tetragonal FrAuBr3 (I4/mmm)
functional: r2SCAN+rVV10
effective mass of holes in the a–b plane: 0.14 m_0
hole eff. mass (c direction): 1.2 m_0

Ac2SiBr2 (P-3m1)
functional: r2SCAN+rVV10
effective mass of holes in the a–b plane: 0.75 m_0
hole eff. mass (c direction): 44 m_0

monoclinic K3Na2TcO6 (C2/m)
functional: r2SCAN meta-GGA
effective mass of holes in the [101] direction: 3.4 m_0
mh* along b: 11 m_0
effective hole mass 2° away from the [10−1] direction: 16 m_0

tetragonal Cs2CoNpO6 (I4/mmm)
functional: r2SCAN+U
effective mass of holes in the a–b plane: 1.4 m_0

orthorhombic TiAtCl2 (Amm2)
functional: r2SCAN+U+rVV10
hole effective mass along a: 1.3 m_0
mh* along b: 6.8 m_0
hole eff. mass (c direction): 12 m_0

monoclinic C8H6CdClN3O3S (P21)
functional: r2SCAN+rVV10
mh* along b: 1.8 m_0
effective hole mass 10° away from the [101] direction: 12 m_0
effective hole mass 15° away from the [10−1] direction: 47 m_0

thortveitite-type Y2Si2O7
functional: r2SCAN meta-GGA
hole effective mass at 31° from the a axis: 1.8 m_0
mh* along b: 5.2 m_0
effective mass of holes at 31° to the ab-plane normal: 5.3 m_0

Rb2MoOBr5 (I4mm)
functional: r2SCAN+U+rVV10
effective mass of holes in the a–b plane: 1.7 m_0
hole eff. mass (c direction): 0.89 m_0

orthorhombic V(OH)F (P212121)
functional: r2SCAN+U
hole eff. mass (c direction): 21 m_0

orthorhombic MnSbO2(PO4) (Pbcn)
functional: r2SCAN+U
hole eff. mass (c direction): 5.0 m_0
hole effective mass along a: 48 m_0

RbNaLi6Si2O8 (C2/m)
functional: r2SCAN meta-GGA
hole eff. mass (c direction): 4.1 m_0
mh* along b: 11 m_0
mh* normal to the bc plane: 20 m_0

triclinic BaHgP2O7 (P-1)
functional: r2SCAN meta-GGA
mh* (3° from a*): 0.93 m_0
effective hole mass 3° away from the [011] direction: 13 m_0

monoclinic Cs2NiCo3F12 (C2/m)
functional: r2SCAN+U
effective mass of holes at 3° to the c-axis: 15 m_0

orthorhombic (NO2)TaF6 (Cmmm)
functional: r2SCAN+rVV10
hole effective mass along a: 6.7 m_0
hole eff. mass (c direction): 12 m_0
mh* along b: 16 m_0

orthorhombic CaMnO3 (Cmcm)
functional: r2SCAN+U
hole eff. mass (c direction): 0.95 m_0
mh* along b: 1.1 m_0
hole effective mass along a: 12 m_0

monoclinic C8H4KNO2 (P21/c)
functional: r2SCAN+rVV10
hole effective mass at 2° from the a axis: 3.1 m_0
mh* along b: 12 m_0
effective mass of holes at 2° to the ab-plane normal: 48 m_0

monoclinic Tl3La2USe6 (C2/m)
functional: r2SCAN+rVV10
mh* along b: 14 m_0
hole effective mass at 8° from the a axis: 15 m_0
effective mass of holes at 8° to the ab-plane normal: 34 m_0

triclinic BaSrYWO6 (P-1)
functional: r2SCAN+U
effective mass of holes at 14° to the c-axis: 6.1 m_0
effective hole mass 16° away from the [110] direction: 10 m_0
effective hole mass 21° away from the [1−10] direction: 14 m_0

tetragonal Cu2MnI4 (P-42m)
functional: r2SCAN+U+rVV10
effective mass of holes in the a–b plane: 1.3 m_0
hole eff. mass (c direction): 2.2 m_0

orthorhombic Ca2ZnZrS5 (Cmc21)
functional: r2SCAN meta-GGA
hole eff. mass (c direction): 0.35 m_0
hole effective mass along a: 0.95 m_0
mh* along b: 1.3 m_0

monoclinic C9H16O4 (C2/c)
functional: r2SCAN+rVV10
hole effective mass at 19° from the a axis: 2.2 m_0
mh* along b: 4.6 m_0

monoclinic Y4C7 (P21/c)
functional: r2SCAN meta-GGA
effective mass of holes at 4° to the c-axis: 0.54 m_0
mh* along b: 0.79 m_0
mh* (4° from a*): 1.1 m_0

orthorhombic Ca3H5Cl (Cmcm)
functional: r2SCAN meta-GGA
hole eff. mass (c direction): 0.45 m_0
hole effective mass along a: 0.48 m_0
mh* along b: 36 m_0

monoclinic MgZn2Br6 (C2/c)
functional: r2SCAN+rVV10
mh* (5° from a*): 0.79 m_0
mh* along b: 4.7 m_0
effective mass of holes at 5° to the c-axis: 5.8 m_0